Simulation summary

* K₄Mo₂O₆S₂·3H₂O (C2/c, no. 15), (110) surface, outermost layer H, subsurface O, from the bulk band edges: r2SCAN meta-GGA surface electron affinity 2.47 eV
* Ca3TeS2 (P-3m1): r2SCAN + spin-orbit coupling undoped conductivity over relaxation time (900 K) 0.0022 ×10¹⁸ per Ω m s
* K₃Ca₂RuO₆ (C2/m, no. 12), temp. 600 K: r2SCAN meta-GGA lattice thermal conductivity within one 100 nm grain (a) 2.5 W/(m K), lattice thermal conductivity within one 100 nm grain (b) 2.3 W/(m K), lattice thermal conductivity within one 100 nm grain (c) 2.0 W/(m K)
* MgC₂ (P4₂/mnm, no. 136): r2SCAN meta-GGA calculated smallest direct gap 3.232 eV
* Ti₂O₃ (C2/c, no. 15), u: 8.0, double counting: following, bands: r2scan, kelvin: 600, wavelength: 633: r2SCAN+DMFT at 600 K with U = 8 eV and no U on the anions (remark: as a metal, which may be false) paramagnet's gap in DMFT's optics 0.0 eV, reflectance at 633 nm by DMFT 20 %, absorption coefficient at 633 nm by DMFT 18.6 per μm, weight of the conductivity under 0.5 eV by DMFT, as a share of the bands' 100 %, solar absorptance of a metal's flat surface by DMFT 59 %, daylight transmittance of a metal's 10 nm film by DMFT 83 %; vs experiment: Ti2O3 (phase not stated): band gap = 0.2 eV (semiconducting phase below 390 K)
* BaAg₂SnSe₄ (Ama2, no. 40): r2SCAN+rVV10 electrons per atom (filled shells, Sn 5p) 2.1, electrons per atom (filled shells, Se 4p) 4.8, band centre from the valence band top (filled shells, Se 4p) -2.54 eV
* ordered W₀.₅Mo₀.₅Te₂ (Cmm2, no. 35): r2SCAN + spin-orbit coupling (remark: The undoped crystal's own electrons and holes change the coefficient by 10 μV/K or more up to 10¹⁹ per cm³ at 900 K, and the second set's often at heavier doping and lower temperature too. Those values hang on the gap, and on giving electrons and holes the same relaxation time. r2SCAN usually makes a gap too narrow. HSE06 gives these bands a gap of 1.07 eV) undoped Seebeck coefficient (a, 600 K) -5 μV/K, undoped Seebeck coefficient (a, 900 K) -40 μV/K, undoped Seebeck coefficient (b, 600 K) -718 μV/K, undoped Seebeck coefficient (b, 900 K) -471 μV/K, undoped Seebeck coefficient (c, 600 K) 38 μV/K, undoped Seebeck coefficient (c, 900 K) -10 μV/K
* ordered Sr₀.₅Ca₀.₅Bi₂O₄ (Cm, no. 8): DFT-LDA volume 16.2 Å³/atom
* Ga₂O₃/AlGaAs₂: r2SCAN with hybrid band edges (remark: a learned potential made the glass; this method failed its lab check) electron barrier -0.785 eV, hole barrier 3.735 eV
* Y₃CuGeSe₇ (P6₃, no. 173): r2SCAN meta-GGA field gradient Vzz (Ge) -1.20 ×10²¹ V/m², field gradient's asymmetry (Ge) 0.00, quadrupole coupling size (Ge) 5.69 MHz, highest NQR line (Ge) 0.948 MHz
* NbOIBr2 (C2): r2SCAN+rVV10 elastic constant (C44) 10.3 GPa, elastic constant (C55) 9.1 GPa, elastic constant (C66) 9.0 GPa, elastic constant (C15) -0.4 GPa, elastic constant (C25) 1.3 GPa, elastic constant (C35) 1.1 GPa
* Cs₂TlCrF₆ (Fm-3m, no. 225): r2SCAN+U nearest neighbours (Cr–F) 1.92 Å, nearest neighbours (Tl–F) 2.66 Å, nearest neighbours (Cs–F) 3.26 Å
* Ca₃GaAs₃ (Pnma, no. 62), temp. 300 K: r2SCAN meta-GGA lattice thermal conductivity (a) 1.5 W/(m K), lattice thermal conductivity (b) 3.1 W/(m K), lattice thermal conductivity (c) 1.3 W/(m K)
* Y₃Zr₃NbN₈ (R-3m, no. 166): r2SCAN meta-GGA states at the Fermi level per eV per atom of its element (Y 4d) 0.24, states at the Fermi level per eV per atom of its element (Zr 4d) 0.34, states at the Fermi level per eV per atom of its element (Nb 4d) 0.23, states at the Fermi level per eV per atom of its element (N 2p) 0.062
* Fe3CoAl4 (P4/mmm), Pb substituting for Al (next to 4 Co and 4 Fe), 1 in 16: BEEF-vdW (remark: doubtful: it includes the strain energy of another functional's geometry) substitution energy 3.50 eV
* BaTiO₃/KTaO₃ heterostructure, pseudomorphic on BaTiO₃(001): a dielectric-dependent hybrid + spin-orbit coupling hole barrier from the first layer into the second 0.413 eV, calculated first layer's gap 3.19 eV, calculated second layer's gap 3.77 eV
* Fe₂TiO₄ (C2/c, no. 15): r2SCAN+U vibrational free energy (50 K) 63 meV/atom, vibrational free energy (100 K) 61 meV/atom, vibrational free energy (200 K) 52 meV/atom, vibrational free energy (298 K) 36 meV/atom, vibrational free energy (600 K) -52 meV/atom, vibrational free energy (1000 K) -224 meV/atom
* LaCu₂GaGe (I4mm, no. 107), lattice parameters set to LaRh₂GaGe values: DFT (PBEsol) phonon-limited resistivity at 300 K 15.6 μΩ cm
* NaMnS2 (Pmn21): r2SCAN shifted to the HSE06 gap calculated onset above band gap 0.33 eV, onset of direct absorption at 10 per μm 2.38 eV, direct absorption at 589 nm 4.4 per μm, efficiency of an ideal solar cell 0.5 μm thick by direct absorption 23.6 %
* V3NbFe2 (P4/mmm): r2SCAN meta-GGA (remark: doubtful) volume 13.9 Å³/atom
* RbTl₂ZnBr₅ (I4/mcm, no. 140): r2SCAN+rVV10 nearest neighbours (Zn–Br) 2.40 Å, nearest neighbours (Tl–Br) 3.29 Å, nearest neighbours (Rb–Br) 3.60 Å
* Zr₂NbSb (P4/mmm, no. 123): MS-B86bl volume 20.9 Å³/atom
* Rb2SnCl2F2 (Pnma): r2SCAN+rVV10 calculated least direct gap 4.53 eV
* BaCu₄TiO(PO₄)₄ (P42₁2, no. 90), temp. 300 K: r2SCAN meta-GGA cubic forces at classical thermal displacements percent of harmonic 14, four phonon percent of heat carrying phonons scattering 11, tunnelling percent of conductivity 21